Task: estimate the DFT (PBEsol) result for CdBe4S3Te2 (Imm2).
Answer: unit cell volume (Z = 2) 381.2 Å³